Calculated properties

Task: estimate the r²SCAN result for orthorhombic Pd2 Sn1 Y2 in Immm.
Answer: second-order elastic constant C11 156 GPa, second-order elastic constant C12 93.2 GPa, second-order elastic constant C13 72.7 GPa, second-order elastic constant C22 139 GPa, second-order elastic constant C23 66.4 GPa and second-order elastic constant C33 138 GPa

Task: estimate the r²SCAN result for orthorhombic Co3 Ga9 Tm2 in Cmcm.
Answer: second-order elastic constant C44 84.0 GPa, second-order elastic constant C55 77.9 GPa and second-order elastic constant C66 67.8 GPa

Task: estimate the r²SCAN result for orthorhombic Au3 Cu2 in Immm.
Answer: second-order elastic constant C44 70.5 GPa, second-order elastic constant C55 45.5 GPa and second-order elastic constant C66 59.2 GPa

Q: What does r²SCAN give for orthorhombic Rh5 Ti2 V1 in Pbam?
A: The second-order elastic constant C44 is 95.8 GPa, the second-order elastic constant C55 is 106 GPa and the second-order elastic constant C66 is 53.0 GPa.